Calculated properties

According to LC-ωPBE, AlB2P2As in Imm2 (-0.5% biaxial strain in the (100) plane) has a calculated direct band gap of 6.146 eV.

At the HSE06 level, a slab cut parallel to the (100) plane of SrTiN2 (~10 Å thick, outermost Ti replaced by Ge) shows a calculated direct band gap of 1.852 eV.

At the GW (G0W0 from r2SCAN) level, CdB2SiO6 in R-3 shows a calculated direct band gap of 7.109 eV.

At the PBEsol+SOC level, BaS2 in I4/mcm (+1% biaxial strain in the (001) plane) shows a calculated direct band gap of 1.733 eV.

At the HSE06 level, NaInAs in C2/m shows a calculated direct band gap of 0.778 eV.

At the HSE06 level, Ga7N2P5 in I-4m2 (uniaxially strained by +2.25% along [001], zero transverse strain) shows a calculated direct band gap of 1.091 eV.

At the TM level, CuAsS in Pbcn shows a calculated direct band gap of 0.388 eV.

According to B1WC, ordered Mg0.25Hg0.375Zn0.375Se in P3m1 (fixed Mg2Hg3Zn3S8 cell) has a calculated direct band gap of 1.036 eV.

At the HSE12s level, CsGaC2S6 in R-3 shows a calculated direct band gap of 1.771 eV.

At the HSE06 level, the (001) surface of KLiO in Cmce (9.6 Å film) shows a calculated direct band gap of 3.188 eV.

At the SCC-DFTB+LJ (tight binding) level, C4H6 in C2/m (-0.75% biaxial strain parallel to (001)) shows a calculated direct band gap of 6.950 eV.

At the TM level, NaRa2O6Br in Fm-3m (fixed NaRa2O6I cell) shows a calculated direct band gap of 0.782 eV.

At the r2SCAN level, Li2Sr2PBi in P-6m2 shows a calculated direct band gap of 1.371 eV.

At the LDA level, K2TeBr4I2 in I4/m (-3% biaxial strain parallel to (001)) shows a calculated direct band gap of 2.065 eV.

At the HSE06 level, Cd2La2CuAgP4 in Cm (on the lattice of Mg2La2CuAgP4) shows a calculated direct band gap of 0.857 eV.

According to vdW-DF, MgVAsO2F8 in Cm (on the lattice of MgNbVO2F8) has a calculated direct band gap of 2.054 eV.

At the HSE06 level, orthorhombic BeSiN2 in Pna21 (+1.6% biaxial strain in the (001) plane) shows a calculated direct band gap of 6.734 eV.

At the r2SCAN level, Mg2NCl in P63/mmc shows a calculated direct band gap of 3.134 eV.

According to r2SCAN, YAgSSe in P21 (at 6 GPa) has a calculated direct band gap of 1.320 eV.

At the r2SCAN+D3(BJ) level, AuNCO in Cmcm (on the lattice of AgNCO) shows a calculated direct band gap of 1.176 eV.

According to DD-RSH-CAM, RbY2InS4 in P-6m2 (+2% biaxial strain in the (11-20) plane) has a calculated direct band gap of 3.405 eV.

According to HSE06, ordered In0.6Ga0.4P in R3m has a calculated direct band gap of 1.384 eV and a harmonic mean of the directional hole effective masses of 0.209 m₀.

According to TASK, ordered Ge0.125Si0.875 in P-4m2 (uniaxial [001] strain of -4.5%) has a calculated direct band gap of 0.480 eV.

According to r2SCAN, FrLi3S2 in P-3m1 (-2% biaxial strain parallel to (10-10)) has a calculated direct band gap of 3.165 eV.